formula & symmetry & case & method & remark & result & experimental value \\
\hline
intermetallic TaPt2Cu & #123 & - & hybrid DFT (HSE06) & doubtful: it includes the strain energy of another functional's geometry & enthalpy of formation -0.59 eV per atom & - \\
Rb2PaI4Cl2 & C2/m & - & r2SCAN+rVV10 & - & distance between the nearest protactinium and chlorine atoms 2.60 Å; distance between the nearest protactinium and iodine atoms 3.05 Å; distance between the nearest rubidium and chlorine atoms 3.36 Å & - \\
intermetallic La2RhZn4Ga3 & #115 & - & DFT (r2SCAN) & - & unscreened free-carrier plasma energy ħω_p 4.03 eV; smallest principal value of unscreened ħω_p 3.56 eV; lowest volume plasmon energy Ep 13.17 eV; −ε′/ε″ (633 nm) 0.31; αs (opaque sample) 39 %; visible transmittance T_vis at a film thickness of 10 nm 24 % & - \\
Ba2Sr3In4 & P-3m1 & - & DFT (r2SCAN) & - & CIELAB lightness L* 80; redness (a*) -2; b* 6; CIELAB chroma C* 7 & - \\
Ag2CuAsS4 & I-4 & - & r2SCAN+SOC & The undoped crystal's own electrons and holes change the coefficient by 10 μV/K or more up to 10¹⁸ per cm³ at 600 K and up to 10¹⁹ at 900 K, and the second set's often at heavier doping and lower temperature too. Those values, of which some even have their sign reversed, hang on the gap, and on giving electrons and holes the same relaxation time. r2SCAN usually makes a gap too narrow. HSE06 gives these bands a gap of 1.34 eV & undoped thermopower S at 300 K with relaxation time inversely proportional to the DOS -908 μV K⁻¹; undoped thermopower S at 600 K with relaxation time inversely proportional to the DOS -422 μV K⁻¹; undoped thermopower S at 900 K with relaxation time inversely proportional to the DOS -268 μV K⁻¹ & - \\
potassium zirconium selenide K4ZrSe4 & #137 & (110) surface & band alignment in G0W0 (on r2SCAN's bands) & - & E_vac − E_VBM at the G0W0 level 5.79 eV; surface EA (G0W0) 1.17 eV & - \\
bismuth tin oxide Bi3SnO7 & #20 & - & DFT (r2SCAN) & - & mean atoms-in-molecules (AIM) basin volume for Bi 17.4 Å³; mean atoms-in-molecules (AIM) basin volume for Sn 10.2 Å³; mean atoms-in-molecules (AIM) basin volume for O 14.1 Å³ & - \\
intermetallic Cr2Ni5Rh & #71 & - & DFT (r2SCAN) & - & worst-axis resistivity scaling figure of merit ρ0 × λ 7.34 ×10⁻¹⁶ Ω m²; spin polarization of the current -20 % & - \\
LuTa3Re3Os & R-3m & - & DFT (r2SCAN) & - & V/N 16.6 Å³/atom & - \\
ordered Hg0.5Zn0.5S2C2N2 & #82 & - & DFT (r2SCAN) & - & K0 9 GPa & - \\
Ti3MoZn2 & P4/mmm & - & DFT (r2SCAN) & - & absorptive part ε2 of the interband dielectric function averaged from 800 to 2500 nm 30 & - \\
Sc3ThZrCN4 & #11 & - & DFT (r2SCAN) & - & V/N 13.2 Å³/atom & - \\
V & #70 & - & DFT (r2SCAN) & - & unscreened free-carrier plasma energy ħω_p 6.70 eV; smallest principal value of unscreened ħω_p 5.59 eV; lowest volume plasmon energy Ep 11.84 eV; −ε′/ε″ (633 nm) 0.12; αs (opaque sample) 35 %; visible transmittance T_vis at a film thickness of 10 nm 16 % & V (Im-3m): plasma energy = 5.29 eV (from infrared Drude fit, optical) \\
Cs4N2Br3 & #15 & - & r2SCAN+rVV10 & - & total magnetic moment per atom 0.11 μB/atom & - \\
RaRhF5 & Immm & - & DFT (r2SCAN) & - & computed lowest direct bandgap 0.70 eV; computed energy gap including spin-orbit interaction 0.47 eV & - \\
barium gadolinium chloride BaGdCl5 & #15 & - & hybrid DFT (HSE06) & - & computed lowest direct bandgap 5.25 eV & - \\
quartz (SiO2) & #154 & F_O-Mg_Si pair & PBE0 & - & E_bind for F_O^{+} + Mg_Si^{-} -> (F_O–Mg_Si)^{0} (isolated defects minus complex) 3.06 eV; E_bind for F_O^{+} + Mg_Si^{2-} -> (F_O–Mg_Si)^{-} (isolated defects minus complex) 4.14 eV & - \\
BeGeN2 & I-42d & +1.6% biaxial strain in the (100) plane & HSE06+BSE & - & BSE refractive index at 589 nm 2.348 & - \\
manganese gold carbide Mn2AuC & #194 & - & DFT (r2SCAN) & - & mean net atomic charge of Mn from Bader analysis 1.03 e; mean net atomic charge of Au from Bader analysis -0.65 e; mean net atomic charge of C from Bader analysis -1.41 e & - \\
RbLi2(BH4)3 & #180 & - & DFT (r2SCAN) & - & hull distance 7 meV per atom; E_coh 3.20 eV per atom; D_calc 1.33 g/cm^3 & - \\
intermetallic SrLa3In2 & #25 & - & DFT (r2SCAN) & - & DOS(EF) 0.46 per eV per atom & - \\
La2MnGaO6 & P21/c & - & r2SCAN+U shifted to the HSE06 gap & - & computed E_onset − Eg 0.51 eV; direct-transition absorption onset at α = 10 × 10⁴ cm⁻¹ 3.10 eV; direct contribution to the absorption coefficient at 589 nm 0.00 per μm; maximum theoretical PV efficiency for a 0.5-micrometer-thick absorber (direct absorption only) 3.8 % & - \\
wurtzite-kesterite Cu2ZnSiS4 & - & Li_Zn center, optimal growth conditions for forming the defect & r2SCAN with HSE06 band edges & - & formation energy in the 0 charge state with the Fermi level at the valence band maximum 0.97 eV; formation energy in the -1 charge state with the Fermi level at the valence band maximum 1.15 eV & - \\
Gd2H2I3Cl & P3m1 & - & r2SCAN+rVV10 & - & band center ε_5p − E_VBM of occupied I states -1.67 eV; chlorine 3p occupation number per atom 5.4; band center ε_3p − E_VBM of occupied Cl states -3.33 eV & - \\
pyrope (Mg3Al2Si3O12) & - & Be_Al center & r2SCAN with HSE06 band edges & further charges may be stable & transition level ε(-/0) measured from the VBM 1.69 eV; transition level ε(-/0) measured down from the CBM 5.37 eV & - \\
pyrochlore Ca2Ta2O7(110)/1:2 ordered perovskite Ba3MgNb2O9(11-20) heterojunction & - & - & r2SCAN+rVV10 with HSE06 band edges & - & ΔEv (film relative to the substrate) 1.31 eV; ΔEc (film relative to the substrate) 0.761 eV & - \\
sodium yttrium zirconium selenide Na2Y2ZrSe6 & #12 & - & r2SCAN+rVV10 & - & conduction-band effective mass 0.66 m_0 & - \\
Cd3O2S & Cc & holes & r2SCAN+SOC & The undoped crystal's own electrons and holes change the coefficient by 10 μV/K or more up to 10¹⁹ per cm³ at 600 K and up to 10²⁰ at 900 K, and the second set's often at heavier doping and lower temperature too. Those values, of which some even have their sign reversed, hang on the gap, and on giving electrons and holes the same relaxation time. r2SCAN usually makes a gap too narrow. HSE06 gives these bands a gap of 1.14 eV & S (600 K, doping 1e+18 cm⁻³) -24 μV K⁻¹; S (600 K, doping 1e+19 cm⁻³) 475 μV K⁻¹; S (600 K, doping 1e+20 cm⁻³) 309 μV K⁻¹; S (600 K, doping 1e+21 cm⁻³) 154 μV K⁻¹ & - \\
amorphous niobium titanium tantalum oxide (Nb0.66Ti0.21Ta0.13O2.395) & - & - & r2SCAN+rVV10 & a learned potential made the glass & amorphous limit of thermal conductivity (Cahill–Pohl) at 300 K 0.85 W/mK; high-T Cahill-Watson-Pohl minimum thermal conductivity 0.93 W/mK; longitudinal acoustic velocity 4.65 km/s; transverse acoustic velocity 2.56 km/s & - \\
Na2GaBS4 & #82 & - & r2SCAN+SOC & - & spin splitting of the valence band 0.00 meV; spin-splitting energy ΔE (CB) 0.00 meV & - \\
thortveitite (Sc2Si2O7) & #12 & - & DFT (r2SCAN) & - & one-dimensional rms displacement of Sc atoms at 298 K 0.064 Å; one-dimensional rms displacement of Si atoms at 298 K 0.060 Å; one-dimensional rms displacement of O atoms at 298 K 0.084 Å & - \\
rubidium silver zirconium selenide RbAgZrSe3 & #11 & - & r2SCAN+rVV10 & - & distance between the nearest silver and selenium atoms 2.60 Å; distance between the nearest zirconium and selenium atoms 2.64 Å; distance between the nearest rubidium and selenium atoms 3.38 Å & - \\